{"compound": "TaW7", "space_group": "Immm", "method": "EAM (force field)", "Voigt–Reuss–Hill shear modulus [GPa]": 144.0, "polycrystalline Young's modulus (Hill) [GPa]": 371.1, "ν (Hill average)": 0.288, "aggregate compressional wave velocity V_P [km s⁻¹]": 5.054, "v_t (polycrystal) [km s⁻¹]": 2.756, "Debye temperature derived from elastic moduli [K]": 362.7}